DFT results

| Crystal | Symmetry | System | Theory | Result |
|---|---|---|---|---|
| NbW3 | Fm-3m | (110) surface, 9.0 Å film | HSE12s+SOC | mean density of states in a window of roughly ±0.2 eV centred on E_F 0.506 states/eV per atom |
| TaV2C2 | No. 166 | - | r2SCAN | plasma frequency ω_p 4.76 eV; root-mean-square Fermi velocity 4.42 ×10⁵ m/s; electrical resistivity times electron MFP 10.4 ×10⁻¹⁶ Ω m²; plasma frequency along the direction where it is lowest 4.69 eV; ω_p,max 4.89 eV; electrical resistivity times electron mean free path (ρ·λ) for transport along the best axis 9.97 ×10⁻¹⁶ Ω m² |
| ZnSnAs2 | R3m | electrons | HSE06+SOC | S at carrier concentration 1e+18 cm⁻³ and T = 300 K -119 μV K⁻¹; S at carrier concentration 1e+19 cm⁻³ and T = 300 K -71 μV K⁻¹; S at carrier concentration 1e+20 cm⁻³ and T = 300 K -72 μV K⁻¹ |
| ErHO | No. 216 | - | r2SCAN | first-neighbor distance r(Er–H) 2.25 Å; first-neighbor distance r(Er–O) 2.25 Å |
| Hf3Ni2CuAl3 | P-62m | - | r2SCAN | total DOS at the Fermi energy calculated with SOC 0.37 per eV per atom; atomisation energy per atom including spin-orbit effects 5.23 eV atom⁻¹ |
| Sr2LaBiO6 | No. 12 | - | r2SCAN | absolute value of eQV_zz/h at the lanthanum nucleus 38.1 MHz; max. NQR freq. (La) 8.14 MHz; EFG tensor eigenvalue V_zz for Bi -3.39 ×10²¹ V/m²; Bi quadrupolar asymmetry parameter η_Q 0.25; absolute value of eQV_zz/h at the bismuth nucleus 34.6 MHz; max. NQR freq. (Bi) 5.74 MHz |
| V5Pt | No. 65 | - | HSE12s | cell volume per atom 13.2 A^3/atom |
| Rb2BaPaS4 | P2/m | - | r²SCAN+rVV10 | m_h* along b 9.8 m0; m_h* (6° from a) 47 m0 |